According to DFT (r2SCAN), the (010) facet of Ti2La2O7 (Cmc21) (terminated by O over LaO) has a surface formation energy of 0.68 J/m^2.
According to r2SCAN+rVV10, Mn12Rb7Sb12 (C2/m) has a 5p-projected electron count per Sb site in the occupied bands of 4.3 and a normalized first moment of the occupied Sb 5p projected density of states about E_F of -2.37 eV.
According to r2SCAN+rVV10, Cu2Zn3S4 (Cm) has a formation energy per atom of -0.70 eV atom⁻¹.
At the DFT (r2SCAN) level, Pu2CeNaS4 (P2/m) shows an absolute local spin moment on Ce including SOC of 1.02 μB, an absolute local spin moment on Pu including SOC of 4.80 μB and a net spin moment μ_S from a spin-orbit calculation of 1.15 μB per formula unit.
According to DFT (r2SCAN), Fe19Ge12 (C2) has a 3d-projected electron count per Fe site in the occupied bands of 6.8, a normalized first moment of the occupied Fe 3d projected density of states about E_F of -2.85 eV, a 4s-projected electron count per Ge site in the occupied bands of 1.5, a normalized first moment of the occupied Ge 4s projected density of states about E_F of -9.45 eV, a 4p-projected electron count per Ge site in the occupied bands of 3.1 and a normalized first moment of the occupied Ge 4p projected density of states about E_F of -4.12 eV.
At the r2SCAN+rVV10 with HSE06 band edges level, I-42d MgSiAs2(100)/Fm-3m K2PdCl6(111) shows a VBO (MgSiAs2 relative to K2PdCl6) of 1.56 eV and a CBO (MgSiAs2 relative to K2PdCl6) of 1.18 eV.
According to DFT (PBEsol), scandium at the gold position in B11 AuTi (1/16 substitution) has a D(E) averaged from about 0.4 eV below to about 0.4 eV above E_F of 0.733 states/eV per atom.
According to r2SCAN + SOC, Cs3YP2O8 (P21) has a spin-splitting energy ΔE (VB) of 1 meV and a spin splitting of the conduction band of 0.00 meV.
According to DFT (PBEsol), RhIrY2 (Fm-3m) has a theoretical electronic band gap of 0.00 eV.
At the DFT (r2SCAN) level, La5Cu2Ag (I4/mcm) shows a formation energy per atom of -0.11 eV atom⁻¹.
At the DFT (r2SCAN) level, GaZn2CuSe4 (I-4) shows a formation energy per atom of -0.71 eV atom⁻¹.
At the HSEsol level, TaLaO4 (Pna21) shows a theoretical electronic band gap of 4.95 eV.
At the DFT (r2SCAN) level, Ca2SiO4 (C2/m) shows a ρ of 3.05 g/cm^3 and a cohesive energy of 5.95 eV atom⁻¹. As measured, Ca2SiO4 (phase not stated) has a density of 3.28 g/cm³ (293 K).
At the DFT (r2SCAN) level, EuCrTeO6 (P-31c) (at 600 K) shows a median mean free path of heat-carrying phonons of 15 nm, a v_median of heat-carrying phonons of 2.6 km/s and a median τ of heat-carrying phonons of 5.3 ps.
At the r2SCAN + SOC level, Mg2Co5CuB2 (Pbam) shows a Cu orbital moment for magnetization along the b axis of 0.001 μB and a μ_orb of Cu (spins ∥ a) of 0.003 μB.
At the r2SCAN+rVV10 level, Sc2ZnTe4 (Fd-3m) shows a Fermi-level DOS projected onto Zn 3d orbitals (per eV per Zn atom) of 0.001, a Fermi-level DOS projected onto Sc 3d orbitals (per eV per Sc atom) of 0.023, a Fermi-level DOS projected onto Te 5s orbitals (per eV per Te atom) of 0.00 and a Fermi-level DOS projected onto Te 5p orbitals (per eV per Te atom) of 0.041.
According to r2SCAN+rVV10, Ta4Li3S8 (P-3m1) has a volume of 16.3 A^3/atom.
At the DFT (r2SCAN) level, Zr2Pd3Pt3 (Pmmm) shows an electric field gradient V_zz at Zr of -1.61 ×10²¹ V/m², an EFG asymmetry parameter η at the Zr site of 0.91, a Zr quadrupolar coupling constant C_Q (absolute value) of 6.85 MHz and a frequency of the uppermost Zr NQR line of 1.84 MHz.
According to DFT (r2SCAN), MnGaAl3 (Imma) has a volume of 15.8 A^3/atom.
At the r2SCAN+U level, In2CeTlBr6 (R3) shows a volume of 40.0 A^3/atom.
According to hybrid DFT (HSE06), Sn2Ba3O7 (Cmmm) (-2.4% biaxial strain parallel to (100), zero out-of-plane strain) has a ⟨d_NN⟩ of 2.228 Å, a shortest Ba nearest-neighbour distance of 2.790 Å and a distance from Ba to its farthest first-shell neighbor of 2.926 Å.
At the DFT (r2SCAN) level, InLa2O2 (I4/mmm) shows a mean phonon frequency ⟨ω⟩ for La atoms of 130 1/cm, a mean phonon frequency ⟨ω⟩ for In atoms of 58 1/cm and a mean phonon frequency ⟨ω⟩ for O atoms of 353 1/cm.
At the r2SCAN with HSE06 band edges level, chlorine at the sulfur position in skutterudite Ge3Ir2S3 (Wyckoff site 18f, x = 0.03, y = 0.19, z = 0.83) shows a ZPL position for hole capture by a center of charge -1 of 0.93 eV, a reorganization energy for hole capture by the q = -1 defect of 0.43 eV, a ⟨ħω⟩ (h⁺ capture, initial q = -1) of 20 meV, a lower bound on the Huang–Rhys factor S for hole capture in charge state -1 of 21.5, a ΔE_b (classical, nonradiative hole capture, q = -1) of 0.14 eV and a PL band maximum ħω_max for radiative capture of a VBM hole in charge state -1 of 0.50 eV.
According to DFT (r2SCAN), IrCu3Cs2F12 (R-3m) has a valence-band hole effective mass within the ab plane of 20 m_0 and a m*_h,∥c of 4.7 m_0.
According to HSE06 + SOC, holes in BaSrTi2O6 (P4/mmm) has a thermoelectric power (TEP) at 300 K with doping of 1e+18 per cubic centimetre of 721 μV/K, a thermoelectric power (TEP) at 300 K with doping of 1e+19 per cubic centimetre of 523 μV/K, a thermoelectric power (TEP) at 300 K with doping of 1e+20 per cubic centimetre of 328 μV/K and a thermoelectric power (TEP) at 300 K with doping of 1e+21 per cubic centimetre of 149 μV/K.
At the DFT (r2SCAN) level, CaB5O7F3 (Cmc21) shows a theoretical electronic band gap of 7.56 eV.
According to HSE06 + SOC, positive charge carriers (holes) in Ag3O (P-31m) has a largest ratio of power factor to scattering time at 300 K with a thermopower of at least 100 μV/K in magnitude of 11 ×10¹⁰ W/(m K² s).
At the r2SCAN+rVV10 with the gap of HSE06, with independent particles level, Be7MgTe8 (P213) shows a maximum principal long-wavelength index of refraction of 2.57 and an effective single-oscillator energy of 6.1 eV.
According to DFT (r2SCAN), Zn9AuRu2 (P4/mmm) has a formation energy per atom of -0.15 eV atom⁻¹.
At the r2SCAN+rVV10 level, Ba6As2PN (P21/c) shows a linear pressure coefficient of E_g of 12.1 meV/GPa, a theoretical hydrostatic deformation potential of the gap (dE_g/dlnV) of -0.42 eV, a theoretical rate of change of the minimum vertical gap with the natural logarithm of volume of -0.42 eV and a bulk modulus (K) of 34.9 GPa.
According to r2SCAN+rVV10, P63/mmc Zr(10-10) on C2/m Ni3Sn4(100) has a shortest distance across the interface of 2.49 Å.
According to EV93, BaNb2O6 (Pmma) (remark: doubtful: the result may have an error that comes from the set-up or the analysis) has an effective mass of electrons of 0.67 m_0.